Ta₂Mn₄O₉ (P3̄c1), evaluated at temperature T = 600 K | r2SCAN+U | cubic forces at classical thermal displacements percent of harmonic: 24 | four phonon percent of heat carrying phonons scattering: 14 | tunnelling percent of conductivity: 31
V₃P₂ (P4/m) | DFT-r2SCAN (remark: metallic, and in good metals electrons carry most of the heat) | bulk over shear modulus: 1.37 | longitudinal sound speed: 7.58 km/s | transverse sound speed: 4.61 km/s | mean sound speed: 5.09 km/s | Debye temperature: 643 K | minimum lattice thermal conductivity: 1.7 W/(m K)
La2Al2GeS8 (Cmc21) | DFT-r2SCAN | highest phonon frequency: 502 cm-1 | highest longitudinal phonon frequency at gamma: 502 cm-1 | mean phonon frequency: 232 cm-1 | Debye temperature of the mean phonon frequency: 445 K | widest phonon gap: 57 cm-1 | zero point energy: 43.2 meV/atom
GeSiS2Se2 (C2) | GLLB-SC | computed band gap: 3.20 eV
Al₂Pd₂NiMnTi₂ (P4̄m2) | DFT-r2SCAN | colour CIELAB (L*): 77 | colour CIELAB (a*): 0.00 | colour CIELAB (b*): -1 | colour CIELAB (C*): 1
Cd₂Rb₂F₄BrCl (I4mm), 1 GPa | DFT-PBEsol (remark: without LO-TO splitting) | top optical phonon: 424 cm⁻¹
AlPt₆Pd₅ (Immm) | DFT-r2SCAN | permittivity at 633 nm (ε1): -19 | permittivity at 633 nm (ε2): 22
NiAsO₃ (P3̄1m), temperature: 300 | r2SCAN+U (remark: without scattering by spins) | lattice thermal conductivity in its best direction at 300 K by the Boltzmann equation in r2SCAN+U: 21.26 W/(m K) | mean lattice thermal conductivity with one isotope of each element at 300 K by the Boltzmann equation in r2SCAN+U: 19.26 W/(m K) | lattice thermal conductivity along a at 300 K by the Boltzmann equation in r2SCAN+U: 21.26 W/(m K) | lattice thermal conductivity along b at 300 K by the Boltzmann equation in r2SCAN+U: 21.26 W/(m K) | lattice thermal conductivity along c at 300 K by the Boltzmann equation in r2SCAN+U: 14.76 W/(m K)
Sr₅Ge₃H (I4/mcm) | DFT-r2SCAN | shear modulus: 25 GPa | Young's modulus: 61 GPa
K2Cr2O7 (P-1) | DFT-r2SCAN | computed band gap: 3.04 eV
HfCu₂Te₂Se (C2/m), evaluated at temperature T = 600 K | DFT-r2SCAN | frequency below which heat is carried in 100 nm grains (50%): 33 cm-1 | frequency below which heat is carried in 100 nm grains (90%): 71 cm-1
ZnAgLa₃ (Cmcm) | DFT-r2SCAN | energy of formation: -0.23 eV per atom
Mg₄SiS₆ (Cc) | DFT-r2SCAN | field gradient Vzz (Si): 0.79 ×10²¹ V/m² | field gradient's asymmetry (Si): 0.81
RhNiNb₂ (P4/mmm) | DFT-r2SCAN | shear modulus: 65.7 GPa | Young's modulus: 179 GPa | Poisson ratio: 0.36 | density: 9.72 g/cm³ | hydrostatic bulk modulus: 219 GPa | universal anisotropy index: 3.7
GaIn₃P₄ (P4̄3m), electrons as charge carriers | HSE06+SOC | Seebeck coefficient at 600 K (doping 1e+18 per cm³): -301 μV/K | Seebeck coefficient at 600 K (doping 1e+19 per cm³): -139 μV/K | Seebeck coefficient at 600 K (doping 1e+20 per cm³): -71 μV/K
Sr2MgAu3Ga4 (P-4m2) | DFT-r2SCAN | states at the Fermi level: 0.47 per eV per atom